Simulation summary

orthorhombic Ga2BAs2Sb [Imm2, no. 44] was studied in HSE06 hybrid DFT, where its cell volume (12 atoms) equals 253.2 Å³. Within MACE-MPA-0 (machine-learned potential), Li2O [Pn-3m] is found to have a unit cell volume (6 atoms) of 76.27 Å³. Within GFN1-xTB (tight binding), NaTi2O4 [Fd-3m] is found to have a unit cell volume of 508.4 Å³ and a number of formula units Z of 8. Within PET-OMat-S (machine-learned potential), trigonal InZn6SrBa [P3m1, no. 156] is found to have a cell volume of 207.2 Å³ and a number of formula units Z of 1. Within PET-MAD-S 1.6 (machine-learned potential), tetragonal AuRaTeF [P4/nmm, no. 129] (remark: doubtful: it relaxed to a cell whose proportions differ from the given one's by over 8%) is found to have a cell volume V (Z = 2) of 210.1 Å³. monoclinic Zn2Ca3Sr2 [C2/m, no. 12] was studied in r2SCAN meta-GGA, where its volume of the unit cell (14 atoms) equals 511.4 Å³. Within r2SCAN meta-GGA, LiGaO2 [Pna21] is found to have a cell volume of 171.5 Å³ and a number of atoms in the cell of 16. Within r2SCAN+rVV10, monoclinic Cd3HgLi8Cl16 [Pm, no. 6] is found to have a volume of the conventional unit cell of 578.8 Å³ and a number of formula units Z of 1. Within r2SCAN meta-GGA, orthorhombic Mo2O3 [Pbcn, no. 60] is found to have a conventional cell volume of 207.2 Å³, a number of formula units Z of 4 and a volume per atom of 10.36 Å³. MoPd3Zn2 [P4/mmm] was studied in r2SCAN meta-GGA, where its unit cell volume (Z = 1) equals 85.47 Å³ and its volume per atom equals 14.25 Å³. monoclinic WZrTeO8 [P2, no. 3] was studied in r2SCAN meta-GGA, where its unit-cell volume (11 atoms) equals 142.3 Å³ and its volume per atom equals 12.94 Å³. Within WC, MgCdPb2O4 [Pm] is found to have a unit cell volume of 143.8 Å³ and a number of formula units Z of 1. Sr5O4(O2) [C2/m] was studied in HSE06 hybrid DFT, where its cell volume V equals 361.5 Å³ and its number of atoms in the cell equals 22. Within r2SCAN+rVV10, CuPt7Ge2 [Cm] is found to have a cell volume V of 312.7 Å³ and a number of formula units Z of 2. Within DFT (PBE), orthorhombic In2AsSb [Pmn2_1, no. 31] is found to have a cell volume V of 263.6 Å³, a number of formula units Z of 2 and a volume per atom of 32.95 Å³. Within r2SCAN meta-GGA, tetragonal Bi2CaO4 [I4/mmm, no. 139] is found to have a cell volume of 241.2 Å³, a number of formula units Z of 2 and a volume per atom of 17.23 Å³. Ag4Zn2Sn2SOTe6 [Cm] was studied in DFT (PBEsol), where its volume of the unit cell (32 atoms) equals 873.2 Å³ and its volume per atom equals 27.29 Å³. rhombohedral ZnBa2TeO6 [R-3m, no. 166] was studied in r2SCAN meta-GGA, where its unit cell volume (hexagonal axes, Z = 6) equals 846.6 Å³. tetragonal Al2CdO4 [P-42m, no. 111] was studied in r2SCAN meta-GGA, where its unit-cell volume (Z = 1) equals 91.54 Å³. rhombohedral Ga2In3As2P3 [R3m, no. 160] was studied in r2SCAN meta-GGA, where its cell volume V (hexagonal axes) equals 737.1 Å³ and its number of atoms in the cell equals 30. tetragonal TiMgO3 [P4mm, no. 99] was studied in DFT (PBEsol), where its volume of the unit cell (Z = 1) equals 61.20 Å³. Within HSE06 hybrid DFT, orthorhombic WO3 [Pbcn, no. 60] is found to have a cell volume of 440.6 Å³, a number of formula units Z of 8 and a volume per atom of 13.77 Å³. Within r2SCAN+rVV10, orthorhombic Os2PbO2Cl6 [Immm, no. 71] is found to have a volume of the conventional unit cell (22 atoms) of 444.6 Å³. orthorhombic MgCaSrP2 [Cmc2_1, no. 36] was studied in HSE06 hybrid DFT, where its conventional cell volume (Z = 4) equals 498.1 Å³.